Simulation summary

DFT-PBEsol run on Li2BaPb3(30-31) surface (space group P6/mmm, No. 191) finished: E_surf = 0.52 J/m^2
DFT-r2SCAN run on Ba2FeWO6 (space group Fm-3m, No. 225) finished: lowest optical phonon frequency at Γ (imaginary shown as negative) = 102.5 cm⁻¹
DFT-r2SCAN run on W3NbSi8 (space group P4/mmm, No. 123) finished: bulk resistivity at room temperature = 20.5 μΩ·cm
r2SCAN + spin-orbit coupling run on Ba7Pd(BO3)6 (space group R-3, No. 148) (remark: The holes are so heavy that they may hop rather than move in bands, which the calculation assumes) finished: intrinsic Seebeck coefficient at 900 K with DOS scattering = 1134 μV/K
r2SCAN+rVV10 run on Pd5SnSe2, Ni atom occupying a Pd lattice site (NiPd) (10-fold site) in a sheet, site fraction 1/20 finished: workfunction = 5.02 eV
SOGGA11 run on InAl2N3 (space group P3m1), at 3 GPa finished: cell volume per atom = 11.8 Å3/atom
DFT-r2SCAN run on La2Cu3Ge5 (space group Ibam, No. 72) finished: mean Bader atomic volume of lanthanum = 21.7 Å³, mean Bader atomic volume of copper = 14.9 Å³, mean Bader atomic volume of germanium = 19.9 Å³
r2SCAN+U+rVV10 shifted to the HSE06 gap run on CaCoCl4 (space group Cmcm, No. 63) finished: direct absorption onset at α = 1 μm⁻¹ = 4.63 eV, computed absorption onset energy minus bandgap = 0.20 eV, direct absorption onset at α = 10 μm⁻¹ = 5.64 eV, 589 nm absorption coefficient due to k-conserving transitions = 0.00 per μm, ideal solar conversion efficiency of a 0.5 micron thick PV cell without phonon-assisted absorption = 0.0 %